Computed values

clinopyroxene CaNiGe$_2$O$_6$; r2SCAN+U; mean Bader charge on calcium atoms: 1.64 e; mean Bader charge on nickel atoms: 1.39 e; mean Bader charge on germanium atoms: 2.45 e; mean Bader charge on oxygen atoms: -1.32 e
half-Heusler TiRhSb; vdW-DF; V/N: 20 Å3/atom
CrCoRh$_2$ (Pmmm, #47); r²SCAN; magnitude of C$_Q$(Co): 13.4 MHz; highest NQR transition frequency for Co: 2.85 MHz; main component V$_{zz}$ of the EFG tensor at Rh: 2.66 ×10²¹ V/m²; asymmetry parameter of the electric field gradient at Rh: 0.37
BaLuCuSe$_3$ (Cmcm, #63); HSE06; theoretical band gap E$_g$: 1.7 eV
2H-MoS$_2$, As$_\text{Mo}$; HSE06; no-phonon line energy for electron trapping by the defect in charge state 0: 1.11 eV; relaxation energy for electron capture in charge state 0: 0.03 eV; peak emission energy E$_{em}$ for electron capture at charge 0 (if radiative): 1.08 eV; emission FWHM at room temperature for electron capture in charge state 0: 0.09 eV
TaMnIrPt (Pmmm, #47); r²SCAN; L*: 79; color coordinate a*: -2; CIE 1976 b* coordinate: -3; C*$_{ab}$: 4
MnAuAl (P6$_3$/mmc, #194); r²SCAN; C$_{11}$: 229 GPa; C$_{12}$: 112 GPa; C$_{13}$: 61.4 GPa; C$_{33}$: 178 GPa; C$_{44}$: 45.2 GPa
Zn$_2$TeS (I$\bar{4}$2d, #122); r²SCAN; magnetic moment per atom: 0.0 μB/atom
Cd2ZnSSe2 (Cmc21), (110) surface, 12.4 Å film; r²SCAN; surface EA: 4.4 eV
NbHTeS (R3m, #160); r2SCAN+rVV10; ΔE$_f$: -0.8 eV per atom
Mg$_{0.233}$Ca$_{0.767}$CN$_2$ (R$\bar{3}$m, #166), disordered solid solution; r²SCAN; enthalpy of mixing: 13.5 meV/atom; enthalpic interaction parameter: 0.302 eV per shared site; theoretical density: 2.34 g/cm3; unit-cell volume increase over the Vegard value: -0.3 %
perovskite BaZrS$_3$, at 300 K; r2SCAN+rVV10; upper cut-off frequency enclosing 50% of the integrated spectral thermal conductivity κ(ω): 83 cm⁻¹; upper cut-off frequency enclosing 90% of the integrated spectral thermal conductivity κ(ω): 159 cm⁻¹
Hg$_4$Te$_3$Se (Pmn2$_1$, #31); HSE06 + SOC; intrinsic S$_{cc}$(300 K): -93 μV K⁻¹; intrinsic S$_{cc}$(600 K): -96 μV K⁻¹; intrinsic S$_{cc}$(900 K): -88 μV K⁻¹
NdCu4Hg intermetallic (F-43m); PBEsol; shear modulus G: 44 GPa; E-modulus: 117 GPa
FrLiAl4Sb2Te4 (P1); r2SCAN+D4; ΔE$_f$: -0.7 eV per atom
La$_2$CuFeO$_6$ (P2$_1$/c, #14); r2SCAN+U; ΔE$_f$: -2.6 eV per atom